Calculated properties

| Compound | Space group | Theory | Absorption of a small sphere in water (400 to 700 nm) [μm²/μm³] | Absorption of a small sphere in water (700 to 1350 nm) [μm²/μm³] |
|---|---|---|---|---|
| CaVNiP2 | I-4m2 | r2SCAN | 17 | 5.3 |